Ta4CoAs (space group P4/nbm)
functional: r2SCAN+rVV10
crystal density: 15.01 g/cm3
signed distance to the hull of all other phases (positive above): -99 meV per atom
atomisation energy per atom: 7.35 eV atom⁻¹
DOS at the Fermi level: 0.27 per eV per atom

amorphous La41Hf36Ti23 oxide
functional: r2SCAN+rVV10
remark: a learned potential made the glass
mass per unit volume: 6.833 g/cm3
modulus of elasticity: 108.509 GPa
⟨CN_cation⟩: 6.428
average nearest-neighbor bond length: 2.260 Å
formation energy: -3.685 eV atom⁻¹